DFT results

crystal & symmetry & system & theory & remark & result \\
\hline
HfTiAs & Pnma & - & r2SCAN meta-GGA & - & hull distance 0.0 meV atom⁻¹; E$_{coh}$ 5.63 eV atom⁻¹; density of states at the Fermi energy 0.63 per eV per atom; band value of the electronic specific heat coefficient 4.44 mJ/(mol K²); theoretical density 9.64 g cm⁻³; DFT+SOC formation energy -0.995 eV atom⁻¹ \\
HfNi2P2 & P-3m1 & - & r2SCAN meta-GGA & - & hull distance 10 meV atom⁻¹; E$_{coh}$ 5.43 eV atom⁻¹; density of states at the Fermi energy 0.51 per eV per atom; band value of the electronic specific heat coefficient 6.00 mJ/(mol K²); theoretical density 8.43 g cm⁻³; DFT+SOC formation energy -0.935 eV atom⁻¹ \\
HfFe$_{4}$Zr & F-43m & -2% axial strain in the [001] direction & PBEsol+DMFT & - & electronic specific heat coefficient C$_{el}$/T 51.864 mJ/(mol K²) \\
BaZn(SeO4)2 & R-3 & - & r2SCAN meta-GGA & - & S$_{vib}$(50 K) 28 J/(mol K); S$_{vib}$(100 K) 86 J/(mol K); S$_{vib}$(200 K) 190 J/(mol K); S$_{vib}$(298 K) 272 J/(mol K); S$_{vib}$(600 K) 448 J/(mol K); S$_{vib}$(1000 K) 590 J/(mol K) \\
Ca$_{3}$CuAg$_{2}$ & Pnma & - & r2SCAN meta-GGA & - & hull distance 17 meV atom⁻¹; E$_{coh}$ 2.87 eV atom⁻¹; density of states at the Fermi energy 0.38 per eV per atom; band value of the electronic specific heat coefficient 5.46 mJ/(mol K²); theoretical density 4.24 g cm⁻³ \\
Y$_{2}$ZrPd$_{9}$ & P4/mmm & - & r2SCAN meta-GGA & - & hull distance 0.0 meV atom⁻¹; E$_{coh}$ 5.12 eV atom⁻¹; density of states at the Fermi energy 0.24 per eV per atom; band value of the electronic specific heat coefficient 6.8 mJ/(mol K²); theoretical density 10.14 g cm⁻³ \\
HfFeBC & P4/nmm & - & r2SCAN meta-GGA & - & hull distance 129 meV atom⁻¹; E$_{coh}$ 6.78 eV atom⁻¹; density of states at the Fermi energy 0.23 per eV per atom; band value of the electronic specific heat coefficient 2.16 mJ/(mol K²); theoretical density 10.11 g cm⁻³; DFT+SOC formation energy -0.568 eV atom⁻¹ \\
amorphous In71Ga16Mg13 oxide & - & - & r2SCAN+rVV10 & a learned potential made the glass & vibrational contribution to the entropy at room temperature 2.57 k_B per atom; ZPE 62.5 meV atom⁻¹ \\
Ba$_{2}$ScSnO$_{6}$ & Fm-3m & - & r2SCAN meta-GGA & - & hull distance 24 meV atom⁻¹; E$_{coh}$ 5.63 eV atom⁻¹; density of states at the Fermi energy 0.53 per eV per atom; band value of the electronic specific heat coefficient 12.6 mJ/(mol K²); theoretical density 6.17 g cm⁻³; DFT+SOC formation energy -2.782 eV atom⁻¹ \\
Ta$_{5}$NbTe$_{12}$ & C2/m & - & r2SCAN+rVV10 & - & hull distance 38 meV atom⁻¹; E$_{coh}$ 4.77 eV atom⁻¹; density of states at the Fermi energy 0.59 per eV per atom; band value of the electronic specific heat coefficient 25.2 mJ/(mol K²); theoretical density 8.49 g cm⁻³ \\
Ca5YGa6 & Immm & - & r2SCAN meta-GGA & - & hull distance 62 meV atom⁻¹; E$_{coh}$ 3.14 eV atom⁻¹; density of states at the Fermi energy 0.45 per eV per atom; band value of the electronic specific heat coefficient 12.7 mJ/(mol K²); theoretical density 4.09 g cm⁻³ \\
CrPd$_{6}$Pt & P4/mmm & - & r2SCAN meta-GGA & - & hull distance 36 meV atom⁻¹; E$_{coh}$ 4.31 eV atom⁻¹; density of states at the Fermi energy 1.46 per eV per atom; band value of the electronic specific heat coefficient 27.44 mJ/(mol K²); theoretical density 12.38 g cm⁻³; DFT+SOC formation energy -0.086 eV atom⁻¹ \\